First-principles data

Ge3Sn (#115) | r2SCAN | volume of the conventional unit cell: 103.1 Å³ | number of formula units Z: 1
La2CuGeAl6 (P4mm) | PET-OMat-S (machine-learned potential) | cell volume (Z = 1): 203.1 Å³
D03 Cu3Sn | MACE-MPA-0 (machine-learned potential) | volume of the conventional unit cell: 232.3 Å³ | number of formula units Z: 4 | volume per atom: 14.52 Å³
TeSe2 (#12) | PET-MAD-S 1.6+D3(BJ) (machine-learned potential) | unit cell volume (Z = 4): 330.8 Å³
CuAgB2S4 (#82) | MACE-MPA-0 (machine-learned potential) | volume of the conventional unit cell (Z = 2): 244.9 Å³ | volume per atom: 15.31 Å³
InTaOF4 (#2) | r²SCAN+rVV10 | cell volume: 338.3 Å³ | number of atoms in the cell: 21
CdHg3S4 (P-43m) | MACE-MPA-0 (machine-learned potential) | unit cell volume: 215.4 Å³ | number of formula units Z: 1 | volume per atom: 26.92 Å³
L12 Pd3Sn (#221) | rev-vdW-DF2 | cell volume (4 atoms): 64.35 Å³
wurtzite indium mononitride (#186) | CHGNet 0.3.0 (machine-learned potential) | unit cell volume: 64.37 Å³ | number of formula units Z: 2
KLiNb2S6 (R32) | PBE | volume of the conventional unit cell (hexagonal axes): 644.3 Å³ | number of formula units Z: 3
ZrAg2 (#139) | r2SCAN | unit cell volume (6 atoms): 113.5 Å³ | volume per atom: 18.91 Å³
OsCuC5N6O (I4mm) | PBEsol | volume of the conventional unit cell (28 atoms): 588.3 Å³ | volume per atom: 21.01 Å³
L21 Cu2MnAl | vdW-DF2 | cell volume V: 222.9 Å³ | number of formula units Z: 4
Lu3Ge4 (#63) | r2SCAN | unit-cell volume: 577.9 Å³ | number of formula units Z: 4
CaRu4B4 (P42/nmc) | r2SCAN | conventional cell volume: 208.3 Å³ | number of atoms in the cell: 18 | volume per atom: 11.57 Å³
TiPt2 (Cmmm) | PBEsol | volume of the conventional unit cell: 178.7 Å³ | number of formula units Z: 4
Yb3Hf2O7 (Cmc21) | HSE06 | unit-cell volume: 654.2 Å³ | number of formula units Z: 4
ReMnIr2 (#123) | r2SCAN | cell volume: 56.76 Å³ | number of formula units Z: 1 | volume per atom: 14.19 Å³
L12 FeNi3 | MS2 | unit cell volume (Z = 1): 42.88 Å³
ordered BaZr0.5Ti0.5O3 (#38) | MACE-MPA-0+D3(BJ) (machine-learned potential) | conventional cell volume (20 atoms): 279.7 Å³
NiCuAl (#216) | EAM (force field) | cell volume: 187.4 Å³ | number of atoms in the cell: 12
bcc vanadium metal | LDA | unit cell volume (2 atoms): 25.18 Å³ | volume per atom: 12.59 Å³
Ir2CoNiAl4 (#123) | r2SCAN | unit cell volume: 100.0 Å³ | number of formula units Z: 1 | volume per atom: 12.50 Å³
zirconium(IV) molybdate (#31) | r²SCAN+D3(BJ)-ATM | unit cell volume (22 atoms): 395.9 Å³
Ba8Te2SeSI4 (#71) | PET-OMAD-S (machine-learned potential) | volume of the conventional unit cell (32 atoms): 1219 Å³ | volume per atom: 38.09 Å³
Ti3B2Si (#194) | PBE | volume of the unit cell: 157.9 Å³ | number of atoms in the cell: 12
In2NAs (P3m1) | PBE | conventional cell volume (Z = 1): 91.01 Å³ | volume per atom: 22.75 Å³
CoScAlO4 (Imma) | r²SCAN+U | unit cell volume: 299.6 Å³ | number of formula units Z: 4
CsRb3Se2 (#115) | rMS-RPBEl | volume of the conventional unit cell: 295.9 Å³ | number of formula units Z: 1
PtAs (#194) | r2SCAN | cell volume V (Z = 2): 71.16 Å³
lithium chromite (#12) | PET-OMat-S (machine-learned potential) (remark: doubtful) | unit cell volume: 73.52 Å³ | number of atoms in the cell: 8
MgCuGe (Pnma) | r²SCAN+rVV10 | cell volume (Z = 4): 190.1 Å³ | volume per atom: 15.84 Å³